{"compound": "Bi4As2S3", "space_group": "P-3m1", "method": "r2SCAN+rVV10", "heat of formation [eV/atom]": -0.2}
{"compound": "Sr5Cu2Zn5", "space_group": "C2/m", "method": "DFT-r2SCAN", "imaginary part of the dielectric constant due to interband transitions at 0.5 eV": 95, "imaginary part of the dielectric constant due to interband transitions at 0.75 eV": 50, "imaginary part of the dielectric constant due to interband transitions at 1 eV": 34, "imaginary part of the dielectric constant due to interband transitions at 1.25 eV": 22, "imaginary part of the dielectric constant due to interband transitions at 1.5 eV": 15, "imaginary part of the dielectric constant due to interband transitions at 2 eV": 7.8}
{"compound": "GeMgO3/GaN", "method": "DFT-r2SCAN", "remark": "a learned potential made the glass", "volumetric mass density of the gate dielectric [g/cc]": 3.752, "optical permittivity of the dielectric": 2.856}
{"compound": "CoNi3Te4O4", "space_group": "I4mm, No. 107", "method": "DFT-r2SCAN", "remark": "doubtful", "heat of formation [eV/atom]": -0.5}
{"compound": "C2H10CeCl3O3", "space_group": "P-1, No. 2", "method": "r2SCAN+rVV10", "elastic stiffness constant C24 [GPa]": -3.6, "elastic stiffness constant C25 [GPa]": -0.1, "elastic stiffness constant C26 [GPa]": -1.3, "elastic stiffness constant C34 [GPa]": 3.3, "elastic stiffness constant C35 [GPa]": 5.2, "elastic stiffness constant C36 [GPa]": -0.6}
{"compound": "a-La18.18Si18.18O63.64", "system": "S on the O site, averaged over sites, E_F = E_VBM, chemical potentials from orthorhombic S8 and molecular O2", "method": "DFT-r2SCAN", "remark": "the same calculation in HSE06 failed its lab check; a learned potential made the glass", "formation energy for q = +2 [eV]": 1.44, "formation energy for q = +1 [eV]": 2.98, "formation energy for q = 0 [eV]": 3.58, "formation energy for q = -1 [eV]": 8.25}
{"compound": "GaSe2", "space_group": "P1, No. 1", "system": "n-type carriers", "method": "r2SCAN+SOC", "remark": "The undoped crystal's own electrons and holes change the coefficient by 10 μV/K or more up to 10¹⁸ per cm³ at 900 K, and the second set's often at heavier doping and lower temperature too. Those values hang on the gap, and on giving electrons and holes the same relaxation time. r2SCAN usually makes a gap too narrow. HSE06 gives these bands a gap of 1.57 eV", "S at carrier concentration 1e+18 cm⁻³ and T = 900 K [μV/K]": -637, "S at carrier concentration 1e+19 cm⁻³ and T = 900 K [μV/K]": -479, "S at carrier concentration 1e+20 cm⁻³ and T = 900 K [μV/K]": -287, "S at carrier concentration 1e+21 cm⁻³ and T = 900 K [μV/K]": -126}
{"compound": "Fe3NbV2(PO4)6", "space_group": "R3, No. 146", "method": "r2SCAN+U", "magnetization [T]": 0.13}
{"compound": "L12 TiIr3", "space_group": "Pm-3m", "system": "-2% biaxial strain in the (111) plane", "method": "DFT-HSE06", "lowest zone-center optical phonon frequency (negative if imaginary) [cm⁻¹]": 136.2}
{"compound": "SiTe2", "space_group": "Ibam", "system": "+1.5% biaxial strain in the (001) plane", "method": "r2SCAN+D3(BJ)", "lowest zone-center optical phonon frequency (negative if imaginary) [cm⁻¹]": 40.01}
{"compound": "Na2OsO4", "space_group": "P-62m", "system": "electrons", "method": "r2SCAN+SOC", "remark": "The undoped crystal's own electrons and holes change the coefficient by 10 μV/K or more up to 10¹⁸ per cm³ at 300 K, up to 10²⁰ at 600 K and up to 10²¹ at 900 K, and the second set's often at heavier doping and lower temperature too. Those values, of which some even have their sign reversed, hang on the gap, and on giving electrons and holes the same relaxation time. r2SCAN usually makes a gap too narrow. HSE06 gives these bands a gap of 1.79 eV; The electrons are so heavy that they may hop rather than move in bands, which the calculation assumes", "S at carrier concentration 1e+18 cm⁻³ and T = 600 K [μV/K]": 514, "S at carrier concentration 1e+19 cm⁻³ and T = 600 K [μV/K]": 457, "S at carrier concentration 1e+20 cm⁻³ and T = 600 K [μV/K]": -280, "S at carrier concentration 1e+21 cm⁻³ and T = 600 K [μV/K]": -261}
{"compound": "Ba4ZnO", "space_group": "Cmcm, No. 63", "system": "(100) surface, 10.2 Å thick film", "method": "DFT-r2SCAN", "surface energy σ [J/m²]": 0.3}
{"compound": "MgPd5AlGa", "space_group": "Fmm2, No. 42", "method": "DFT-r2SCAN", "density of states within about 0.4 eV of the Fermi energy [states/eV per atom]": 0.335, "ΔH_mix relative to MgPd5Al2 (I4/mmm) and MgPd5Ga2 (I4/mmm) [meV/atom]": 0.327}
{"compound": "Cs2NbTe3", "space_group": "Cmcm, No. 63", "method": "DFT-HSE06", "calculated bandgap energy [eV]": 1.4}
{"compound": "Ni2RhZn6", "space_group": "P-3m1, No. 164", "method": "DFT-r2SCAN", "free-carrier plasma energy without interband screening [eV]": 5.37, "smallest principal Drude plasma energy ħω_p [eV]": 4.60, "energy of the lowest plasmon mode [eV]": 13.46, "plasmonic FOM (−Re ε/Im ε) at 633 nm": 0.25, "α_s (opaque sample) [%]": 36, "luminous transmittance of a 10 nm thick film [%]": 27}
{"compound": "Y2Mn2O7", "space_group": "Fd-3m, No. 227", "method": "r2SCAN+U", "calculated lowest direct bandgap [eV]": 1.79}
{"compound": "thallium iodate (TlIO3)", "space_group": "R3m, No. 160", "method": "DFT-r2SCAN", "shortest I–O distance [Å]": 1.82, "shortest Tl–O distance [Å]": 2.93}
{"compound": "C15H11BrN2O", "space_group": "P-1, No. 2", "method": "r2SCAN+rVV10", "energy above the convex hull [meV/atom]": 223, "cohesion energy [eV/atom]": 5.25, "theoretical density [g/cc]": 1.66}
{"compound": "TbPtSn", "space_group": "P-62m, No. 189", "method": "DFT-r2SCAN", "Tb 5d partial density of states at the Fermi level per eV per Tb atom": 0.36, "Pt 5d partial density of states at the Fermi level per eV per Pt atom": 0.14, "Sn 5s partial density of states at the Fermi level per eV per Sn atom": 0.027, "Sn 5p partial density of states at the Fermi level per eV per Sn atom": 0.17}
{"compound": "Hg(AsF6)Br", "space_group": "P1, No. 1", "method": "r2SCAN+rVV10", "heat of formation [eV/atom]": -1.9}
{"compound": "ZrCr5P3", "space_group": "P21/m", "system": "neutral Cr vacancy, site 2e at 0.37 0.25 0.01, Cr-rich", "method": "DFT-r2SCAN", "formation energy of the unrelaxed defect [eV]": 0.79, "variation of the total magnetic moment [μ_B]": 2.7}
{"compound": "Mo3VSi4", "space_group": "Pmmm, No. 47", "method": "PET-OMat-S (machine-learned potential)", "heat of formation [eV/atom]": -0.1}
{"compound": "diamond-cubic Ge", "space_group": "Fd-3m", "system": "interstitial H, in the growth that favours it most", "method": "r2SCAN with HSE06 band edges", "formation energy at the VBM for charge state +1 [eV]": 1.89, "formation energy at the VBM for charge state 0 [eV]": 2.48, "formation energy at the VBM for charge state -1 [eV]": 2.68}
{"compound": "Ca2BiH", "space_group": "P4/nmm", "method": "DFT-r2SCAN", "energy above the convex hull [meV/atom]": 0.0, "cohesion energy [eV/atom]": 3.14, "theoretical density [g/cc]": 5.07, "formation energy E_f calculated with spin–orbit coupling (SOC) [eV/atom]": -0.927}
{"compound": "caesium peroxide (Cs2O2)", "space_group": "Immm, No. 71", "method": "r2SCAN+rVV10", "size of the O NMR quadrupolar coupling C_Q [MHz]": 18.0, "highest nuclear quadrupole resonance frequency of oxygen [MHz]": 5.40}
{"compound": "Cs2Gd6N2Te7", "space_group": "C2/m, No. 12", "method": "r2SCAN+rVV10", "pressure coefficient of the highest-frequency mode [cm-1/GPa]": 3.8, "−d ln ω_max/d ln V": 0.24, "γ_min for phonon modes with ω ≥ 50 cm-1": 0.23, "elastic bulk modulus [GPa]": 34}
{"compound": "F-43m ZnS(110) on Fm-3m RbH(100), fit 3", "method": "r2SCAN+rVV10 with HSE06 band edges", "band offset VBM(ZnS) − VBM(RbH) [eV]": -1.01, "band offset CBM(ZnS) − CBM(RbH) [eV]": -1.50}
{"compound": "Ba2Zn2Bi2O", "space_group": "P6_3/mmc, No. 194", "method": "r2SCAN+rVV10", "bulk modulus B [GPa]": 47}
{"compound": "Ba4ScIr3O12", "space_group": "R-3m, No. 166", "method": "DFT-r2SCAN", "occupation n_2p per O atom": 5.0, "band center ε_2p − E_F of occupied O states [eV]": -3.82}
{"compound": "silver indium tungsten oxide (AgInW2O8)", "space_group": "P2/c, No. 13", "system": "T/K = 300", "method": "DFT-r2SCAN", "κ_lat (a axis) [W/m·K]": 1.4, "b-axis lattice thermal conductivity [W/m·K]": 1.9, "lattice thermal conductivity along [001] [W/m·K]": 3.4}
{"compound": "CaCoRuO6", "space_group": "P312", "method": "r2SCAN+U", "net spin moment [Bohr magnetons per atom]": 0.0}
{"compound": "LaCeTi2O6", "space_group": "Pmn2_1, No. 31", "method": "r2SCAN+U shifted to the HSE06 gap", "static index of refraction (electronic only)": 2.35, "optical permittivity ε_opt": 5.52, "index of refraction at 589 nm": 2.90, "long-wavelength Δn": 0.064, "threshold energy for direct absorption of 1 per micrometer [eV]": 2.06}